Q: What does r²SCAN+rVV10 shifted to the HSE06 gap give for ordered Hg0.5Zn0.5Te [P-4m2]?
A: The refractive index n (λ → ∞) is 3.07, the electronic contribution to the dielectric constant is 9.45, the refractive index at a wavelength of 589 nm is 3.52, the birefringence in the long-wavelength limit is 0.003, the birefringence value (Δn) at λ = 589 nm is 0.034 and the direct absorption onset at α = 1 μm⁻¹ is 1.02 eV.

Q: What does r²SCAN+rVV10 shifted to the HSE06 gap give for K3Ca2NpSe6 (potassium calcium neptunium selenide) [C2/m]?
A: The refractive index n (λ → ∞) is 2.35, the electronic contribution to the dielectric constant is 5.53, the refractive index at a wavelength of 589 nm is 2.70, the birefringence in the long-wavelength limit is 0.160, the birefringence value (Δn) at λ = 589 nm is 0.914 and the direct absorption onset at α = 1 μm⁻¹ is 1.75 eV.

Q: What does r²SCAN shifted to the HSE06 gap give for Ti(IO3)4 [P-1]?
A: The refractive index n (λ → ∞) is 2.10, the electronic contribution to the dielectric constant is 4.43, the refractive index at a wavelength of 589 nm is 2.18, the birefringence in the long-wavelength limit is 0.211, the birefringence value (Δn) at λ = 589 nm is 0.246 and the reciprocal dispersive power is 19.

Q: What does r²SCAN+rVV10 shifted to the HSE06 gap give for C30H48O2 [P-1]?
A: The refractive index n (λ → ∞) is 1.70, the electronic contribution to the dielectric constant is 2.89, the refractive index at a wavelength of 589 nm is 1.74, the birefringence in the long-wavelength limit is 0.190, the birefringence value (Δn) at λ = 589 nm is 0.230 and the reciprocal dispersive power is 22.

Task: estimate the r²SCAN shifted to the HSE06 gap result for CsCaPO4 [P2_1/m].
Answer: refractive index n (λ → ∞) 1.62, electronic contribution to the dielectric constant 2.61, refractive index at a wavelength of 589 nm 1.63, birefringence in the long-wavelength limit 0.016, birefringence value (Δn) at λ = 589 nm 0.016 and reciprocal dispersive power 68

Q: What does r²SCAN+rVV10 shifted to the HSE06 gap give for C2H2CuN3 [P-1]?
A: The refractive index n (λ → ∞) is 1.88, the electronic contribution to the dielectric constant is 3.52, the refractive index at a wavelength of 589 nm is 1.93, the birefringence in the long-wavelength limit is 0.330, the birefringence value (Δn) at λ = 589 nm is 0.351 and the reciprocal dispersive power is 24.

Task: estimate the r²SCAN shifted to the HSE06 gap + spin-orbit coupling result for full-Heusler Sr2AuBi.
Answer: refractive index n (λ → ∞) 5.47, electronic contribution to the dielectric constant 30.0, refractive index at a wavelength of 589 nm 2.80, direct absorption onset at α = 1 μm⁻¹ 0.39 eV, calculated onset energy in excess of the band gap E_g 0.07 eV and direct absorption onset at α = 10 μm⁻¹ 0.76 eV

Q: What does r²SCAN+rVV10 shifted to the HSE06 gap give for C10H11FeN4O3S [P-1]?
A: The refractive index n (λ → ∞) is 1.91, the electronic contribution to the dielectric constant is 3.65, the refractive index at a wavelength of 589 nm is 2.00, the birefringence in the long-wavelength limit is 0.443, the birefringence value (Δn) at λ = 589 nm is 0.513 and the reciprocal dispersive power is 13.